Na2W2O5N (P4/mmm) by r2SCAN meta-GGA => conventional cell volume 116.5 Å³, number of formula units Z 1, volume per atom 11.65 Å³
As3 Ga1 Ni3 (P21/m, #11) by r²SCAN+rVV10 => conventional cell volume 205.1 Å³, number of formula units Z 2
Al1 Mg1 N4 Nb1 W1 (P3m1, #156) by r2SCAN meta-GGA => cell volume (Z = 1) 81.84 Å³
La3N2Br3 (C2/m) by HSE06 hybrid DFT => cell volume (16 atoms) 456.0 Å³
Fe2 Zn1 (I4/mmm, #139) by r2SCAN meta-GGA => unit cell volume 74.16 Å³, number of formula units Z 2
Ba2 Ca1 O9 Ti3 (Amm2, #38) by MACE-MPA-0+D3(BJ) (machine-learned potential) => unit cell volume (30 atoms) 376.9 Å³
Pb2Sn2Se2STe (Pmm2) by DFT (PBEsol) => unit-cell volume 222.7 Å³, number of atoms in the cell 8
Hf2SnS3Se3 (P3m1) by r²SCAN+D3(BJ) => cell volume (Z = 1) 215.5 Å³
Ag3 K1 Zn2 (P6/mmm, #191) by r2SCAN meta-GGA => conventional cell volume 123.8 Å³, number of atoms in the cell 6
Co1 Ni1 Pd2 Sn4 (P2/m, #10) by r2SCAN meta-GGA => unit cell volume (Z = 1) 148.5 Å³
Ba1 Sc1 Si3 (P6/mmm, #191) by r²SCAN+rVV10 => volume of the conventional unit cell (20 atoms) 471.6 Å³
Cr2InTaO6 (R3) by DFT (PBEsol) => cell volume V (hexagonal axes, 30 atoms) 333.0 Å³
O5 Ta2 (Cmmm, #65) by BLYP => cell volume 202.0 Å³, number of atoms in the cell 14, volume per atom 14.43 Å³
Co2 Ge4 O12 Zr1 (P4/nbm, #125) by r²SCAN+U => volume of the unit cell 439.7 Å³, number of atoms in the cell 38, volume per atom 11.57 Å³
Bi1 In3 Ni2 (Fmm2, #42) by r2SCAN meta-GGA => conventional cell volume 461.8 Å³, number of formula units Z 4, volume per atom 19.24 Å³
Cd5 S1 Se3 Te1 (R3m, #160) by DFT (PBEsol) => unit cell volume (hexagonal axes) 856.3 Å³, number of atoms in the cell 30